Simulation summary

Mg3V2O8 (Cmce) | r²SCAN | conduction band edge slope dE_c/dT at 300 K with fixed lattice parameters: -0.33 meV/K | CBM ZPR (fixed lattice): -462 meV | fixed-lattice ΔE_CBM(300 K): -503 meV
Cu2BeSiS4 (I-42m) | r²SCAN | fixed-lattice dE_VBM/dT at 300 K: 0.00 meV/K | shift of the valence band top due to zero-point vibrations in a fixed cell: 33 meV | VBM renormalization at 300 K without thermal expansion: 27 meV
BaAuSeF (Cmme) | r²SCAN | conduction band edge slope dE_c/dT at 300 K with fixed lattice parameters: -0.30 meV/K | CBM ZPR (fixed lattice): -60 meV | fixed-lattice ΔE_CBM(300 K): -129 meV
ZnSnAsP (I2_12_12_1) | r²SCAN | conduction band edge slope dE_c/dT at 300 K with fixed lattice parameters: -0.13 meV/K | CBM ZPR (fixed lattice): -17 meV | fixed-lattice ΔE_CBM(300 K): -45 meV
ZnTiO3 (Cmc2_1) | r²SCAN | fixed-lattice dE_VBM/dT at 300 K: 0.32 meV/K | shift of the valence band top due to zero-point vibrations in a fixed cell: 261 meV | VBM renormalization at 300 K without thermal expansion: 313 meV
HfAuIn (F-43m) | r²SCAN | conduction band edge slope dE_c/dT at 300 K with fixed lattice parameters: -0.10 meV/K | CBM ZPR (fixed lattice): -10 meV | fixed-lattice ΔE_CBM(300 K): -34 meV
Ag2CdZn3Ga2S8 (P1) | r²SCAN | conduction band edge slope dE_c/dT at 300 K with fixed lattice parameters: -0.19 meV/K | CBM ZPR (fixed lattice): -44 meV | fixed-lattice ΔE_CBM(300 K): -84 meV